Computed values

Q: What does r2SCAN give for Ni$_{3}$IrHf$_{2}$ [R$\bar{3}$m]?
A: The volume of the unit cell (hexagonal axes) is 256.7 Å³ and the number of atoms in the cell is 18.

Q: What does PET-OMat-S (machine-learned potential) give for monoclinic In$_{2}$Ge$_{2}$O$_{7}$?
A: The volume of the unit cell (Z = 2) is 296.8 Å³.

Task: estimate the B1WC result for InAlB2As4 [I-42m].
Answer: volume of the unit cell (16 atoms) 299.5 Å³

Task: estimate the r2SCAN+rVV10 result for Tl2CuVSe4 [Pmn21].
Answer: volume of the unit cell (Z = 2) 419.2 Å³

Q: What does PET-OMat-S (machine-learned potential) give for PdV [P4/mmm]?
A: The volume of the unit cell is 28.35 Å³ and the number of formula units Z is 1.

Task: estimate the HSE06 result for Mg$_{3}$S$_{2}$Se [Cc].
Answer: volume of the unit cell 572.6 Å³, number of atoms in the cell 24 and volume per atom 23.86 Å³

Task: estimate the r2SCAN result for NbHf$_{3}$C$_{4}$ [R$\bar{3}$m].
Answer: volume of the unit cell (hexagonal axes) 291.6 Å³ and number of formula units Z 3

Q: What does HSE06 give for Pb2MgSnTe4 [P4mm]?
A: The volume of the unit cell (Z = 1) is 257.2 Å³.

Task: estimate the SevenNet-0 (machine-learned potential) result for Al$_{5}$PAs$_{4}$ [I$\bar{4}$].
Answer: volume of the unit cell 458.7 Å³ and number of atoms in the cell 20

Q: What does r2SCAN give for Ba2SrBiO6 [P-31c]?
A: The volume of the unit cell (Z = 2) is 389.0 Å³.

Task: estimate the r2SCAN result for LaBO3 [C2/c].
Answer: volume of the unit cell (Z = 12) 756.6 Å³

Q: What does r2SCAN give for Mn$_{2}$Rb$_{3}$Br$_{7}$ [I4/mmm] (remark: not the ground state)?
A: The volume of the unit cell (Z = 2) is 790.4 Å³.

Task: estimate the SevenNet-0 (machine-learned potential) result for AlZnBO$_{4}$ [I$\bar{4}$].
Answer: volume of the unit cell (14 atoms) 146.6 Å³

Q: What does OFR2 give for Al$_{2}$Ru$_{2}$LaB [P4/mmm]?
A: The volume of the unit cell is 99.39 Å³ and the number of atoms in the cell is 6.

Task: estimate the r2SCAN+rVV10 result for SnInLiTe$_{4}$ [I$\bar{4}$].
Answer: volume of the unit cell (14 atoms) 487.2 Å³

Q: What does PET-OMAD-S (machine-learned potential) give for PbSi3C3Sn [P3m1]?
A: The volume of the unit cell is 125.3 Å³, the number of atoms in the cell is 8 and the volume per atom is 15.66 Å³.

Task: estimate the r2SCAN+rVV10 result for Zn$_{3}$BiO$_{3}$F$_{5}$ [Pmn2$_{1}$].
Answer: volume of the unit cell (Z = 2) 285.8 Å³

Task: estimate the MACE-MPA-0 (machine-learned potential) result for SnHfO$_{4}$ [C2/c].
Answer: volume of the unit cell 279.3 Å³, number of atoms in the cell 24 and volume per atom 11.64 Å³

Task: estimate the r2SCAN result for MnNi9Ga2 [P4/mmm].
Answer: volume of the unit cell (12 atoms) 133.3 Å³

Q: What does LDA give for L10 PtZn [P4/mmm]?
A: The volume of the unit cell (Z = 1) is 27.38 Å³.

Q: What does PET-OMat-S (machine-learned potential) give for rock-salt InN [Fm$\bar{3}$m]?
A: The volume of the unit cell is 104.8 Å³ and the number of formula units Z is 4.

Q: What does r2SCAN+rVV10 give for K5AgAs2 [P63/mmc]?
A: The volume of the unit cell is 543.8 Å³ and the number of atoms in the cell is 16.

Task: estimate the B1WC result for InSr$_{2}$KBr$_{6}$ [R3].
Answer: volume of the unit cell (hexagonal axes, Z = 3) 1135 Å³

Task: estimate the HSE06+D3 result for ZrCl$_{4}$ [P2/c].
Answer: volume of the unit cell (Z = 2) 268.6 Å³